Calculated properties

| Formula | Symmetry | measured | Method | D_calc [g cm⁻³] | Energy above the convex hull of competing phases [meV atom⁻¹] | Cohesive energy of the solid [eV atom⁻¹] |
|---|---|---|---|---|---|---|
| La2YO3TeI | P4/nmm | - | r²SCAN | 5.96 | 26 | 6.18 |
| potassium hydrogen carbonate (KHCO3) | P21/c | density 2.17 g/cm³ (kalicinite) | r2SCAN+rVV10 | 2.28 | -42 | 4.92 |